## Bi₄Pt₅Te₂ (space group P3̄m1, #164), spin polarization neglected
r2SCAN+rVV10 results
calculated density: 13.37 g cm⁻³
cohesive energy per atom: 4.44 eV/atom
N(EF): 0.464 per eV per atom

## TlSbS2 (space group C2/c)
DFT (r2SCAN) results
electronic dielectric constant: 9.16
lab value: TlSbS2 (P-1): electronic permittivity 10.732 (300 K, refractive index dispersion)

## RbHgS (space group C2/c)
r2SCAN+rVV10 results
calculated density: 5.04 g cm⁻³
cohesive energy per atom: 2.28 eV/atom

## CuPtBa₂P₂ (space group P6̄m2, #187)
r2SCAN+rVV10 results
width of the spectral range with hyperbolic behavior: 0.58 eV
C*ab: 9
CIE L*: 66
colour coordinate a*: -2
CIE 1976 colour parameter b*: 8
smallest eigenvalue of the plasma frequency tensor: 0.25 eV

## PdTe (space group R3m, #160)
DFT (r2SCAN) results
flat-surface solar absorptance: 39 %
localized surface plasmon resonance quality factor −ε1/ε2 at 633 nm: 0.23
reflectance at 633 nm: 60 %
visible light transmittance of a film 10 nm thick: 25 %

## HfAgRbTe₃ (space group P2₁/m, #11)
r2SCAN+rVV10 results
calculated density: 6.57 g cm⁻³
cohesive energy per atom: 3.94 eV/atom

## Ba3Fe2RuO9 (space group P-3m1)
DFT (r2SCAN) results
calculated density: 6.71 g cm⁻³
cohesive energy per atom: 5.35 eV/atom

## D022-Ga₃Ti, -0.5% isotropic strain within the (001) plane
SevenNet-l3i5 (machine-learned potential) results
E_strain: 0.491 meV atom⁻¹
average in-plane stress (tensile positive): -0.992 GPa